Computed values

r2SCAN predicts that tetragonal NbMnPd$_2$ in P4/mmm has a G of 81.4 GPa, an elastic modulus (E) of 209 GPa, a Poisson's ratio ν of 0.29, a ρ of 9.85 g/cm^3, a bulk modulus of 161 GPa and an elastic anisotropy (universal index) of 0.80.

r2SCAN predicts that cubic NaPtHg in F$\bar{4}$3m has a G of 17 GPa and an elastic modulus (E) of 46 GPa.

r2SCAN+rVV10 predicts that Sc2HfSe5 in C2/m has a G of 31 GPa and an elastic modulus (E) of 75 GPa.

r2SCAN predicts that cubic TiCoIrIn in F$\bar{4}$3m has a G of 73.7 GPa, an elastic modulus (E) of 195 GPa, a Poisson's ratio ν of 0.33, a ρ of 11.4 g/cm^3, a bulk modulus of 187 GPa and an elastic anisotropy (universal index) of 0.69.

r2SCAN+rVV10 gives SnSiTe2 in Cm a G of 29 GPa and an elastic modulus (E) of 68 GPa.

r2SCAN predicts that trigonal LiSrVF$_6$ in P$\bar{3}$1c has a G of 25 GPa and an elastic modulus (E) of 66 GPa.

r2SCAN predicts that rhombohedral Ag$_3$Sc$_3$TiSe$_8$ in R$\bar{3}$m has a G of 15.7 GPa, an elastic modulus (E) of 43.3 GPa, a Poisson's ratio ν of 0.38, a ρ of 5.49 g/cm^3, a bulk modulus of 58.4 GPa and an elastic anisotropy (universal index) of 5.9.

r2SCAN predicts that monoclinic Pd$_8$Al$_2$S in C2/m has a G of 36.0 GPa, an elastic modulus (E) of 100 GPa, a Poisson's ratio ν of 0.39, a ρ of 9.55 g/cm^3, a bulk modulus of 153 GPa and an elastic anisotropy (universal index) of 1.2.

r2SCAN gives SrIn2O4 in Pnma a G of 71.6 GPa, an elastic modulus (E) of 185 GPa, a Poisson's ratio ν of 0.29, a ρ of 6.81 g/cm^3, a bulk modulus of 146 GPa and an elastic anisotropy (universal index) of 0.08.

r2SCAN gives monoclinic Ta$_4$V$_2$C$_3$As$_3$ in C2/c a G of 127 GPa, an elastic modulus (E) of 318 GPa, a Poisson's ratio ν of 0.25, a ρ of 11.2 g/cm^3, a bulk modulus of 211 GPa and an elastic anisotropy (universal index) of 0.37.

r2SCAN gives hexagonal La$_3$NiGa$_5$ in P$\bar{6}$2m a G of 30.4 GPa, an elastic modulus (E) of 79.2 GPa, a Poisson's ratio ν of 0.30, a ρ of 6.85 g/cm^3, a bulk modulus of 65.6 GPa and an elastic anisotropy (universal index) of 1.6.

r2SCAN gives triclinic NaTi(HF$_2$)F$_4$ in P$\bar{1}$ a G of 10 GPa and an elastic modulus (E) of 24 GPa.